Computed values

1. Pd2Cu11Zn7 (Pmmm): r²SCAN cell volume V (20 atoms) 250.6 Å³, volume per atom 12.53 Å³
2. LiSr2AsO (P4/mmm): rMS-RPBEl unit cell volume (5 atoms) 110.2 Å³, volume per atom 22.03 Å³
3. Ag2InGaGeO6 (C2): HSE06 unit cell volume 300.6 Å³, number of formula units Z 2, volume per atom 13.67 Å³
4. C10H12CdN2O8S2 (P2_1/c): r2SCAN+rVV10 conventional cell volume (70 atoms) 706.3 Å³, volume per atom 10.09 Å³
5. Nb2Mn (I4/mmm): LAK volume of the unit cell (6 atoms) 99.33 Å³
6. ScCu2GaO4 (P-3m1): PBE volume of the conventional unit cell 97.79 Å³, number of formula units Z 1
7. Mn2NiCo (Pmm2): PET-OMat-S (machine-learned potential) volume of the conventional unit cell 42.38 Å³, number of formula units Z 1, volume per atom 10.59 Å³
8. La6Co13Bi (I4/mcm): r²SCAN cell volume V (Z = 4) 1533 Å³
9. Mo3Au (Pm-3n): PBEsol unit-cell volume 124.6 Å³, number of formula units Z 2
10. AgAl7 (Cmmm): PET-OMAD-S (machine-learned potential) cell volume (16 atoms) 261.2 Å³
11. ZrVF6 (Fm-3m): r2SCAN+U unit-cell volume 543.7 Å³, number of formula units Z 4
12. WTiS2Te2 (P-6m2): rVV10 cell volume (6 atoms) 134.8 Å³, volume per atom 22.47 Å³
13. GeHf2N4 (Pm): PET-OMat-S (machine-learned potential) volume of the conventional unit cell 215.3 Å³, number of atoms in the cell 14
14. CdPbAsCl (P3m1): rev-vdW-DF2 conventional cell volume 219.7 Å³, number of atoms in the cell 8
15. AuAl (Pnma): PBEsol cell volume (Z = 4) 137.2 Å³
16. TiVRh (I4mm): r²SCAN cell volume V (Z = 2) 87.18 Å³
17. Mg2Zn4S2TeSe3 (C2): PBEsol volume of the unit cell 559.7 Å³, number of atoms in the cell 24
18. AlBNP (P-6m2): rVV10 cell volume V 64.65 Å³, number of formula units Z 1
19. bismuth (P6_3/mmc): PBEsol cell volume V (2 atoms) 59.98 Å³
20. Cs3Cu2I (P4/mmm): PBEsol cell volume 241.5 Å³, number of atoms in the cell 6, volume per atom 40.25 Å³
21. B20 cobalt monosilicide: RPBE cell volume V 88.52 Å³, number of formula units Z 4
22. BaCdBiBr (R-3m): optB88-vdW volume of the conventional unit cell (hexagonal axes) 868.2 Å³, number of formula units Z 6
23. CoV2O6 (I4/mmm): r²SCAN conventional cell volume (Z = 4) 957.6 Å³
24. C54 RuAl2: optB88-vdW conventional cell volume 339.0 Å³, number of atoms in the cell 24, volume per atom 14.13 Å³
25. NbSSe (R3m): PBE+D3(BJ) conventional cell volume (hexagonal axes) 177.1 Å³, number of atoms in the cell 9
26. Dy2TeO6 (P321): r²SCAN volume of the conventional unit cell 367.2 Å³, number of formula units Z 3
27. indium(I) bromide (Fm-3m): optB88-vdW volume of the unit cell 294.7 Å³, number of atoms in the cell 8
28. YHfN2 (R-3m): r²SCAN unit-cell volume (hexagonal axes) 154.6 Å³, number of atoms in the cell 12
29. W3Rh5 (Amm2): r2SCAN+SOC unit cell volume (Z = 2) 229.6 Å³
30. LuTi5Pt5AuGe6 (R3m): r²SCAN unit-cell volume (hexagonal axes, 54 atoms) 960.7 Å³, volume per atom 17.79 Å³
31. VZrS2Se2 (P-3m1): PBE+D3(BJ) conventional cell volume 120.0 Å³, number of formula units Z 1, volume per atom 20.00 Å³
32. BaSr3Pt5 (Cmc2_1): r²SCAN unit-cell volume 924.1 Å³, number of formula units Z 4